First-principles data

## PtAlNbO6 (Pbcn)
r2SCAN results
density: 7.36 g/cm³
energy above competing phases: 16 meV/atom
cohesive energy: 5.89 eV/atom

## L12 Cu3Al
MS2 results
volume: 12 Å³/atom

## Pb3SeO6 (R-3), on the lattice of Ba3SeO6
HSE06 results
calculated smallest direct gap: 2.678 eV
hole mass (harmonic mean over directions): 0.894 m_e

## orthorhombic Pb2SnO6 (Pnnm)
HSE06 results
formation energy: -1.0 eV/atom

## monoclinic Sn6Se5S (C2/m)
r2SCAN+rVV10 results
nearest neighbours (Sn–S): 2.91 Å
nearest neighbours (Sn–Se): 2.97 Å

## RbZn(HSeO3)2Cl (P2/c)
r2SCAN results
rms displacement at 298 K (Cl, a): 0.170 Å
rms displacement at 298 K (Cl, b): 0.146 Å
rms displacement at 298 K (Cl, c): 0.171 Å
rms displacement at 298 K (O, a): 0.143 Å
rms displacement at 298 K (O, b): 0.158 Å
rms displacement at 298 K (O, c): 0.132 Å

## haydeeite (Cu3Mg(OH)6Cl2)
r2SCAN+U+rVV10 results
field gradient Vzz (Cu): -15.0 ×10²¹ V/m²
field gradient's asymmetry (Cu): 0.12
quadrupole coupling size (Cu): 79.6 MHz
highest NQR line (Cu): 39.9 MHz
field gradient Vzz (Mg): 1.25 ×10²¹ V/m²
field gradient's asymmetry (Mg): 0.00

## orthorhombic SrCo(AsO4)(OH) (P212121)
HSE06 results
sizes of the largest moments within atomic spheres (Co): 2.57 μB

## 1L-BiOBr/Ir(111)
r2SCAN+rVV10 with HSE06 band edges results
remark: this method failed a lab check: a barrier's change between two contacts, against spectra
hole barrier: 3.06 eV

## BaYCuS3 (Cmcm)
r2SCAN's bands fitted to HSE06's (with spin-orbit coupling) results
band gap of the bands used, in HSE06 with spin-orbit coupling: 2.11 eV

## monoclinic Rb2CaUSe4 (P2/m)
r2SCAN+rVV10 shifted to the HSE06 gap results
refractive index at 589 nm (at 39° from c): 2.10
refractive index at 589 nm (at 22° from a): 2.24
refractive index at 589 nm (along b): 2.30

## Ti3RhC (Imma)
r2SCAN results
interband ε2 (3 eV): 20
interband ε2 (5 eV): 10

## NiInPaS3 (Cmcm)
HSE06 results
calculated least direct gap: 1.32 eV
calculated band gap with spin-orbit coupling: 1.09 eV
calculated least direct gap with spin-orbit coupling: 1.24 eV

## rhombohedral ScCoIr2Ga4 (R-3m)
r2SCAN results
field gradient Vzz (Sc): -0.43 ×10²¹ V/m²
field gradient's asymmetry (Sc): 0.36
quadrupole coupling size (Sc): 2.29 MHz
highest NQR line (Sc): 0.485 MHz
field gradient Vzz (Co): 0.65 ×10²¹ V/m²
field gradient's asymmetry (Co): 0.29

## monoclinic C4H14Cl4N2Sn (P21/c)
r2SCAN+rVV10 results
field gradient Vzz (N): -3.99 ×10²¹ V/m²
field gradient's asymmetry (N): 0.44
quadrupole coupling size (N): 1.97 MHz
highest NQR line (N): 1.70 MHz
field gradient Vzz (Sn): -3.87 ×10²¹ V/m²
field gradient's asymmetry (Sn): 0.91

## (331) cubic TaMn3 surface (Fm-3m)
r2SCAN results
surface energy: 2.1 J/m2

## BaTi2O5(10-1) on a GaAs(110) substrate
r2SCAN+rVV10 with HSE06 band edges results
valence offset (film less substrate): -2.86 eV
conduction offset (film less substrate): -0.598 eV

## Er2Sn2SiTe (Cmcm)
r2SCAN results
remark: 4f moments left out
net magnetic moment: 0.0 μB/atom

## monoclinic CsTlMn2Cl6 (C2/c)
r2SCAN+U+rVV10 shifted to the HSE06 gap results
onset of direct absorption at 1 per μm: 4.99 eV
calculated onset above band gap: 0.11 eV
onset of direct absorption at 10 per μm: 5.24 eV
direct absorption at 589 nm: 0.00 per μm
efficiency of an ideal solar cell 0.5 μm thick by direct absorption: 0.0 %

## Hf4CuP (P4/mcc)
r2SCAN results
states at the Fermi level: 0.79 per eV per atom

## monoclinic ordered Ga0.875Al0.125P (Pm)
DD-r2SCANH results
calculated widest gap near the Fermi level: 2.322 eV
calculated gap between filled and empty levels: 2.322 eV

## Sr3V0.5P1.5O8 (R-3m), configurationally random alloy
r2SCAN results
formation energy: -3.1 eV/atom

## Gd3Rh2Ag (P4/mmm)
r2SCAN results
states at the Fermi level: 0.60 per eV per atom

## orthorhombic Y6Ag2Al (Immm)
r2SCAN results
formation energy: -0.2 eV/atom